{"formula": "rubidium zinc tin antimonide Rb2Zn3Sn2Sb6", "sg": "I-43m", "xc": "r2SCAN meta-GGA", "formation energy [eV/atom]": -0.26}
{"formula": "intermetallic SrCa2LaAg4", "sg": "R-3m", "xc": "r2SCAN meta-GGA", "λ_dip (reflectance) [nm]": 670, "reflectance at the dip [%]": 35}